DFT results

r²SCAN+D4 run on SbSeOF7 (P21/m) finished: cell volume (20 atoms) = 302.0 Å³
r²SCAN+rVV10 run on tetragonal WPBi (I4/mmm) finished: volume of the conventional unit cell (12 atoms) = 243.1 Å³
PET-MAD-S 1.6 (machine-learned potential) run on cubic GeO (P213) finished: volume of the conventional unit cell (Z = 4) = 114.7 Å³, volume per atom = 14.34 Å³
r²SCAN run on monoclinic Rb3Y2CrO6 (rubidium yttrium chromium oxide) (C2/m) finished: unit cell volume = 375.4 Å³, number of atoms in the cell = 24, volume per atom = 15.64 Å³